According to DFT-r2SCAN, TlCeP2S6 [P21/c] has a theoretical band gap of 0.98 eV.
According to r²SCAN + spin-orbit coupling, mobile electrons in monoclinic CuInMg2Se4 [Cm] (remark: The undoped crystal's own electrons and holes change the coefficient by 10 μV/K or more up to 10¹⁸ per cm³ at 600 K and up to 10¹⁹ at 900 K, and the second set's often at heavier doping and lower temperature too. Those values hang on the gap, and on giving electrons and holes the same relaxation time. r2SCAN usually makes a gap too narrow. HSE06 gives these bands a gap of 1.02 eV) has a Seebeck coefficient at 900 K (doping 1e+18 per cm³) of -124 μV/K, a Seebeck coefficient at 900 K (doping 1e+19 per cm³) of -143 μV/K and a Seebeck coefficient at 900 K (doping 1e+20 per cm³) of -87 μV/K.
According to r²SCAN+rVV10, CsAlTe3 [P21/c] has an electron mass (along b) of 1.6 m_e, an electron mass (at 19° from the normal to the bc plane) of 1.7 m_e and an electron mass (at 19° from c) of 4.9 m_e.
At the DFT-r2SCAN level, hexagonal In3La3Ni2 [P-62m] shows a colour CIELAB (L*) of 79, a colour CIELAB (a*) of 2, a colour CIELAB (b*) of 3 and a colour CIELAB (C*) of 4.
According to r²SCAN+U+rVV10, CsYVBr6 [P312] has a mean Bader charge (Cs) of 0.88 e, a mean Bader charge (Y) of 2.10 e, a mean Bader charge (V) of 1.36 e and a mean Bader charge (Br) of -0.72 e.
At the DFT-r2SCAN level, hexagonal HgSnSr [P6_3mc] shows a width of hyperbolic range of 0.00 eV and a mean interband ε2 from 800 to 2500 nm of 18.
According to r²SCAN+rVV10, alpha-I3Ru [R-3] has a states at Fermi level with spin-orbit coupling of 0.79 per eV per atom.
At the r²SCAN+rVV10 shifted to the HSE06 gap level, monoclinic Ag4AlS8Y3 [C2/m] shows a theoretical onset above band gap of 0.75 eV, an onset of direct absorption at 10 per μm of 3.15 eV, a direct absorption at 589 nm of 0.50 per μm and an efficiency of an ideal solar cell 0.5 μm thick by direct absorption of 12.0 %.
According to DFT-r2SCAN, monoclinic AlBiGa2S6 [C2/c] has an electron mass (along b) of 0.34 m_e, an electron mass (at 5° from c) of 0.36 m_e and an electron mass (at 5° from the normal to the bc plane) of 3.1 m_e.
In the lab, Cu2Se (α, Fm-3m) shows a density of 7.1 g/cm³. At the r²SCAN+rVV10 level, monoclinic Cu2Se [C2/m] shows a shear modulus of 18.9 GPa, a Young's modulus of 50.3 GPa, a Poisson ratio of 0.33, a density of 7.03 g/cm³, a hydrostatic bulk modulus of 38.9 GPa and a universal anisotropy index of 5.4.
At the DFT-r2SCAN level, CaMgAuAl [Cmc21] (remark: metallic, and in good metals electrons carry most of the heat) shows an electronic thermal conductivity by Wiedemann Franz at 300 K of 43 W/(m K), a bulk over shear modulus of 1.89, a longitudinal sound speed of 4.24 km/s, a transverse sound speed of 2.36 km/s, a mean sound speed of 2.63 km/s, a Debye temperature of 280 K and a minimum lattice thermal conductivity of 0.64 W/(m K).
At the r²SCAN+rVV10 level, triclinic AlI4 [P-1] shows a mean Bader charge (Al) of 2.17 e and a mean Bader charge (I) of -0.54 e.
At the r²SCAN shifted to the HSE06 gap level, Sr6Y2Ga4O15 [C2] shows an onset of direct absorption at 1 per μm of 5.30 eV, a theoretical onset above band gap of 0.06 eV, an onset of direct absorption at 10 per μm of 6.14 eV, a direct absorption at 589 nm of 0.00 per μm and an efficiency of an ideal solar cell 0.5 μm thick by direct absorption of 0.0 %.
At the DFT-r2SCAN level, Pt dopant on the interfacial Ti site of the Ti5Si3(10-11)/Si(001) contact (1.69 × 10¹⁴ atoms per square centimeter) (remark: another sort of site lies lower; a nearly equal site gives another shift; an idealized interface; this method failed its lab check) shows an electron barrier of 0.40 eV and a hole barrier of 0.38 eV.
At the HSE06 + spin-orbit coupling level, holes in ZnPd2PtO6 [Cmmm] shows a Seebeck coefficient at 600 K (doping 1e+18 per cm³) of 62 μV/K, a Seebeck coefficient at 600 K (doping 1e+19 per cm³) of 125 μV/K, a Seebeck coefficient at 600 K (doping 1e+20 per cm³) of 240 μV/K and a Seebeck coefficient at 600 K (doping 1e+21 per cm³) of 93 μV/K.
At the DFT-r2SCAN level, NaCuO [I4/mmm] shows a nearest neighbours (Cu–O) of 1.82 Å and a nearest neighbours (Na–O) of 2.35 Å.
At the r²SCAN with HSE06 band edges level, a Ge substitutional on P in monoclinic P3Sr [C2/m] (4i site at (0.42, 0, 0.13), under the growth conditions most favorable for the defect) shows a formation energy with Fermi level at valence band top (charge 0) of 0.90 eV and a formation energy with Fermi level at valence band top (charge -1) of 0.93 eV.
At the HSE06 + spin-orbit coupling level, tetragonal Al2GeTe4 [I-4] shows a undoped Seebeck coefficient with scattering by density of states (600 K) of -279 μV/K and a undoped Seebeck coefficient with scattering by density of states (900 K) of -147 μV/K.
At the DFT-r2SCAN level, Cu5AlP [P4/mmm] shows a colour CIELAB (L*) of 78, a colour CIELAB (a*) of 3, a colour CIELAB (b*) of 7 and a colour CIELAB (C*) of 7.
At the HSE06 + spin-orbit coupling level, mobile electrons in tarbuttite (HO5PZn2) shows a Seebeck coefficient at 900 K (doping 1e+18 per cm³) of -528 μV/K, a Seebeck coefficient at 900 K (doping 1e+19 per cm³) of -332 μV/K and a Seebeck coefficient at 900 K (doping 1e+20 per cm³) of -151 μV/K.
As measured, AgFeSe2 (I-42d) has a band gap of 0.23 eV (chalcopyrite). At the mBJ level, chalcopyrite AgFeSe2 (geometry optimized with r2SCAN) shows a theoretical band gap of 1.01 eV.
According to r²SCAN + spin-orbit coupling, free holes in cubic CaMoO6Sr2 [Fm-3m] has a highest power factor over relaxation time (300 K) of 32 ×10¹⁰ W/(m K² s), a highest power factor over relaxation time (600 K) of 58 ×10¹⁰ W/(m K² s) and a highest power factor over relaxation time (900 K) of 69 ×10¹⁰ W/(m K² s).
At the DFT-r2SCAN level, orthorhombic Nd2S5U [Pnma] shows a mean Bader basin volume (Nd) of 18.7 Å³, a mean Bader basin volume (U) of 18.8 Å³ and a mean Bader basin volume (S) of 25.4 Å³.
At the DFT-r2SCAN level, tetragonal Al5Co4Mn [P4/mmm] (cell parameters taken from MnCo4Ga5) shows a net magnetic moment of 0.28 μB/atom.